Calculated properties

* monoclinic Fe2La5 (C2/c): r2SCAN G 12.7 GPa, modulus of elasticity 33.3 GPa, ν 0.31, mass density 6.46 g/cm^3, hydrostatic bulk modulus 29.6 GPa, A^U 0.33
* hexagonal scandium monoxide (ScO) (P63/m): r2SCAN G 37.4 GPa, modulus of elasticity 101 GPa, ν 0.35, mass density 3.09 g/cm^3, hydrostatic bulk modulus 111 GPa, A^U 0.72
* monoclinic KBrCl (C2/m): r²SCAN+rVV10 G 6.5 GPa, modulus of elasticity 17.1 GPa, ν 0.31, mass density 2.61 g/cm^3, hydrostatic bulk modulus 14.9 GPa, A^U 5.5
* cubic K3SbTe4 (I-43m): r²SCAN+rVV10 G 4 GPa, modulus of elasticity 12 GPa